CsSn (No. 63)
functional: DFT (LDA)
conventional cell volume (Z = 4): 359.3 Å³

LuZnGa3 (No. 107)
functional: DFT (r2SCAN)
volume of the unit cell (10 atoms): 179.6 Å³

lead scandium tantalate (No. 38)
functional: MACE-MPA-0 (machine-learned potential)
cell volume V: 285.9 Å³
number of atoms in the cell: 20
volume per atom: 14.30 Å³

C6H5N3 (No. 11)
functional: DFT (r2SCAN)
unit-cell volume: 306.6 Å³
number of atoms in the cell: 28

CuAu6Al (No. 139)
functional: DFT (r2SCAN)
conventional cell volume: 261.6 Å³
number of formula units Z: 2

YSc2InN4 (No. 160)
functional: PET-MAD-S 1.6+D3(BJ) (machine-learned potential)
unit cell volume (hexagonal axes, Z = 3): 294.3 Å³

α-Sn (Fd-3m)
functional: DFT-PBEsol
volume of the unit cell: 283.5 Å³
number of atoms in the cell: 8

BaLaAl4 (No. 191)
functional: DFT (r2SCAN)
unit-cell volume: 172.0 Å³
number of formula units Z: 1

NaCl-type strontium oxide
functional: AM05
volume of the unit cell: 135.9 Å³
number of atoms in the cell: 8
volume per atom: 16.99 Å³

wurtzite GaN (P63mc)
functional: WC
unit cell volume (Z = 2): 46.19 Å³

Cu3In (No. 139)
functional: PET-MAD-S 1.6 (machine-learned potential)
volume of the conventional unit cell (Z = 2): 110.4 Å³
volume per atom: 13.80 Å³

La3As2Te (No. 164)
functional: r2SCAN+rVV10
unit-cell volume (Z = 1): 184.9 Å³

bismuth bromide (No. 12)
functional: rVV10
unit cell volume (Z = 4): 569.3 Å³
volume per atom: 35.58 Å³

NaSbS (No. 11)
functional: DFT-PBEsol
unit cell volume (Z = 2): 169.2 Å³

tantalum tetrachloride (No. 12)
functional: DFT (r2SCAN)
unit cell volume (Z = 4): 524.0 Å³

V (Im-3m)
functional: DFT (r2SCAN)
unit cell volume (2 atoms): 26.55 Å³

TiZr2O6 (No. 139)
functional: DFT-PBEsol
unit cell volume: 185.1 Å³
number of atoms in the cell: 18

GeSn3O8 (No. 65)
functional: MACE-MPA-0 (machine-learned potential)
unit cell volume: 283.5 Å³
number of formula units Z: 2
volume per atom: 11.81 Å³

Nb7As2S14 (No. 4)
functional: DFT (r2SCAN)
unit cell volume: 893.3 Å³
number of formula units Z: 2

Li3Pt3As2 (No. 63)
functional: DFT (r2SCAN)
volume of the unit cell: 487.7 Å³
number of formula units Z: 4

GaCr8Te16 (No. 156)
functional: r2SCAN+rVV10
unit cell volume (25 atoms): 641.5 Å³

Ba3AgAu (No. 62)
functional: r2SCAN+rVV10
volume of the conventional unit cell (20 atoms): 789.4 Å³
volume per atom: 39.47 Å³

scheelite-type lanthanum arsenate
functional: DFT (LDA)
cell volume (Z = 4): 309.4 Å³
volume per atom: 12.89 Å³

AgAu2Sn4 (No. 166)
functional: DFT-PBEsol
unit-cell volume (hexagonal axes, 21 atoms): 493.3 Å³

Mg2HgF6 (P-31m)
functional: DFT (r2SCAN)
unit cell volume: 114.2 Å³
number of formula units Z: 1
volume per atom: 12.69 Å³

Cd5S3Se2 (R-3m)
functional: hybrid DFT (HSE06)
volume of the unit cell (hexagonal axes): 640.0 Å³
number of atoms in the cell: 30

CrFeO3 (No. 155)
functional: DFT-PBE
unit cell volume (hexagonal axes): 298.3 Å³
number of formula units Z: 6

Ba2La2AgAuSe2Te4 (No. 38)
functional: PET-OMAD-S (machine-learned potential)
unit-cell volume (Z = 2): 736.8 Å³

ordered Mg0.75Zn0.25Se (No. 38)
functional: vdW-DF2
cell volume (16 atoms): 436.3 Å³

rock-salt titanium carbide (No. 225)
functional: MEAM (force field)
unit cell volume (Z = 4): 86.35 Å³

MnCoIr2 (P4/mmm)
functional: DFT (r2SCAN)
cell volume V (4 atoms): 52.36 Å³

La2In3AgS8 (Imm2)
functional: DFT (LDA)
unit cell volume (28 atoms): 690.0 Å³